Simulation summary

crystal  space group  functional  E_f [eV atom⁻¹]
triclinic AlVSeS3  P-1  r2SCAN+rVV10  -0.9